Calculated properties

We ran r2SCAN+rVV10 with HSE06 band edges on antisite Te on the Se sublattice in Zn$_2$TeSe [#160] (in the growth that favours it most) (remark: Its formation energy is below zero at every Fermi level, so either the crystal takes up this defect in bulk, or a competing phase that would limit it isn't listed) and found that its ΔH$_f$ (E$_F$ = E$_{VBM}$ + E$_g$/2) is -0.18 eV.

We ran r2SCAN+rVV10 with HSE06 band edges on antisite Tl on the Li sublattice in Li$_3$TlTiS$_4$ (lithium thallium titanium sulfide) [#215] (in the growth that favours it most) (remark: further charges may be stable) and found that its ΔH$_f$ (E$_F$ = E$_{VBM}$ + E$_g$/2) is 0.31 eV.

When a Sn dopant on an In site in CuInSeS [#9] (in the growth that favours it most) is calculated with r2SCAN with HSE06 band edges (remark: further charges may be stable), the ΔH$_f$ (E$_F$ = E$_{VBM}$ + E$_g$/2) is 0.27 eV.

We ran r2SCAN with HSE06 band edges on a Li dopant on a Sr site in SrSnS$_3$ (strontium tin sulfide) [#62] (in the growth that favours it most) (remark: further charges may be stable) and found that its ΔH$_f$ (E$_F$ = E$_{VBM}$ + E$_g$/2) is 0.96 eV.

We ran r2SCAN with HSE06 band edges on an Al vacancy defect in InAl$_3$As$_4$ (indium aluminum arsenide) [#215] (in the growth that favours it most) and found that its ΔH$_f$ (E$_F$ = E$_{VBM}$ + E$_g$/2) is 2.56 eV.

We ran r2SCAN with HSE06 band edges on antisite F on the S sublattice in PbFCl-type NdSF (in the growth that favours it most) (remark: further charges may be stable) and found that its ΔH$_f$ (E$_F$ = E$_{VBM}$ + E$_g$/2) is -0.65 eV.

When antisite Te on the Cd sublattice in MgCdTe$_2$ (magnesium cadmium telluride) [#8] (site 2a at 0.75 0 0.25, in the growth that favours it most) is calculated with r2SCAN+rVV10 with HSE06 band edges, the ΔH$_f$ (E$_F$ = E$_{VBM}$ + E$_g$/2) is 1.75 eV.

We ran r2SCAN with HSE06 band edges on a P dopant on a Se site in BiRhSe (bismuth rhodium selenide) [#198] (in the growth that favours it most) and found that its ΔH$_f$ (E$_F$ = E$_{VBM}$ + E$_g$/2) is 1.10 eV.

When interstitial H in Mg3CdTe4 [P-43m] (in the growth that favours it most) is calculated with r2SCAN+rVV10 with HSE06 band edges, the ΔH$_f$ (E$_F$ = E$_{VBM}$ + E$_g$/2) is 2.03 eV.

When a Mg dopant on an Al site in CuHg$_2$AlS$_4$ (copper mercury aluminum sulfide) [#82] (in the growth that favours it most) is calculated with r2SCAN with HSE06 band edges, the ΔH$_f$ (E$_F$ = E$_{VBM}$ + E$_g$/2) is 0.57 eV.

We ran r2SCAN with HSE06 band edges on a Li vacancy defect in LiGaSi$_2$O$_6$ [#15] (in the growth that favours it most) (remark: further charges may be stable; The perfect crystal gains by a distortion that a defect or a carrier set off in another calculation, so it is probably unstable at 0 K, and these numbers are for the undistorted form) and found that its ΔH$_f$ (E$_F$ = E$_{VBM}$ + E$_g$/2) is 0.25 eV.

When a Br dopant on a Se site in beta-GeSe$_2$ [#14] (site 4e at 0.23 0.12 0.9, in the growth that favours it most) is calculated with r2SCAN+rVV10 with HSE06 band edges, the ΔH$_f$ (E$_F$ = E$_{VBM}$ + E$_g$/2) is 1.11 eV.

We ran r2SCAN+rVV10 with HSE06 band edges on Mg on Al's site in Cs3Al2Sb3 [P21/m] (in the growth that favours it most) (remark: further charges may be stable) and found that its ΔH$_f$ (E$_F$ = E$_{VBM}$ + E$_g$/2) is 0.23 eV.

We ran r2SCAN with HSE06 band edges on a Se dopant on an As site in GeAs$_2$O$_4$ [#14] (site 4e at 0.38 0.14 -0.0, in the growth that favours it most) and found that its ΔH$_f$ (E$_F$ = E$_{VBM}$ + E$_g$/2) is 2.29 eV.

We ran r2SCAN with HSE06 band edges on Li at an interstitial site in As$_2$O$_5$ [#92] (in equilibrium with the phases into which the crystal would decompose) (remark: further charges may be stable) and found that its ΔH$_f$ (E$_F$ = E$_{VBM}$ + E$_g$/2) is -0.31 eV.

We ran r2SCAN with HSE06 band edges on Cl on S's site in SrY2S4 [Pnma] (site 4c at 0.48 0.25 0.28, in the growth that favours it most) and found that its ΔH$_f$ (E$_F$ = E$_{VBM}$ + E$_g$/2) is -0.80 eV.

We ran r2SCAN+rVV10 with HSE06 band edges on a Ni dopant on a Mo site in Mo$_2$SeS$_3$ [#156] (site 1b at 1/3 2/3 0.49, in the growth that favours it most) and found that its ΔH$_f$ (E$_F$ = E$_{VBM}$ + E$_g$/2) is 2.84 eV.

When a F dopant on a Se site in 3R-MoSe$_2$ [#160] (site 3a at 0 0 0.25, in the growth that favours it most) is calculated with r2SCAN+rVV10 with HSE06 band edges, the ΔH$_f$ (E$_F$ = E$_{VBM}$ + E$_g$/2) is 1.47 eV.

We ran r2SCAN+rVV10 with HSE06 band edges on a Ho dopant on a Hf site in HfI$_4$ (hafnium iodide) [#15] (in the growth that favours it most) (remark: further charges may be stable) and found that its ΔH$_f$ (E$_F$ = E$_{VBM}$ + E$_g$/2) is 1.25 eV.

When a Zn dopant on a Cu site in AgCu$_3$O$_2$ (silver copper oxide) [#166] (in the growth that favours it most) is calculated with r2SCAN with HSE06 band edges (remark: further charges may be stable), the ΔH$_f$ (E$_F$ = E$_{VBM}$ + E$_g$/2) is 1.54 eV.

When In on Ag's site in AgIn3P2Se2 [P-4m2] (in the growth that favours it most) is calculated with r2SCAN+rVV10 with HSE06 band edges (remark: further charges may be stable), the ΔH$_f$ (E$_F$ = E$_{VBM}$ + E$_g$/2) is 0.05 eV.

We ran r2SCAN with HSE06 band edges on P on S's site in AgCuS [Pnma] (in the growth that favours it most) and found that its ΔH$_f$ (E$_F$ = E$_{VBM}$ + E$_g$/2) is 1.15 eV.

When an I dopant on a Te site in KLaTe$_2$ (potassium lanthanum telluride) [#166] (in the growth that favours it most) is calculated with r2SCAN+rVV10 with HSE06 band edges, the ΔH$_f$ (E$_F$ = E$_{VBM}$ + E$_g$/2) is -0.18 eV.

We ran r2SCAN+rVV10 with HSE06 band edges on Fe on Li's site in CsLiHgTe2 [I-4m2] (in the growth that favours it most) (remark: further charges may be stable) and found that its ΔH$_f$ (E$_F$ = E$_{VBM}$ + E$_g$/2) is 0.52 eV.

We ran r2SCAN+rVV10 with HSE06 band edges on interstitial H in Sr3AlAs3 [Cmce] (in the growth that favours it most) and found that its ΔH$_f$ (E$_F$ = E$_{VBM}$ + E$_g$/2) is 1.20 eV.

We ran r2SCAN+rVV10 with HSE06 band edges on F on S's site in KCuS [Pnma] (in the growth that favours it most) and found that its ΔH$_f$ (E$_F$ = E$_{VBM}$ + E$_g$/2) is 2.86 eV.

When an O self-interstitial in Ge$_3$SiO$_8$ [#154] (in the growth that favours it most) is calculated with r2SCAN with HSE06 band edges, the ΔH$_f$ (E$_F$ = E$_{VBM}$ + E$_g$/2) is 3.14 eV.

When an O vacancy defect in AgPtO$_2$ (silver platinum oxide) [#10] (site 2m at 0.27 0 0.37, in equilibrium with the phases into which the crystal would decompose) is calculated with r2SCAN with HSE06 band edges, the ΔH$_f$ (E$_F$ = E$_{VBM}$ + E$_g$/2) is 1.27 eV.

We ran r2SCAN with HSE06 band edges on a C dopant on a N site in NaLiB$_2$N$_2$H$_{10}$ [#2] (site 2i at 0.49 0.22 0.12, in equilibrium with the phases into which the crystal would decompose) and found that its ΔH$_f$ (E$_F$ = E$_{VBM}$ + E$_g$/2) is 2.13 eV.

We ran r2SCAN with HSE06 band edges on N on O's site in Sr3GeO5 [P4/ncc] (site 16g at 0.08 0.66 0.4, in the growth that favours it most) and found that its ΔH$_f$ (E$_F$ = E$_{VBM}$ + E$_g$/2) is 1.64 eV.

When Cl on O's site in BaSb2O6 [P-31m] (in the growth that favours it most) is calculated with r2SCAN with HSE06 band edges, the ΔH$_f$ (E$_F$ = E$_{VBM}$ + E$_g$/2) is 0.98 eV.

When a Sc dopant on a Mg site in Mg$_3$Al$_{14}$O$_{24}$ (magnesium aluminum oxide) [#8] (site 2a at 0.17 0 0.42, in the growth that favours it most) is calculated with r2SCAN with HSE06 band edges (remark: further charges may be stable), the ΔH$_f$ (E$_F$ = E$_{VBM}$ + E$_g$/2) is -0.32 eV.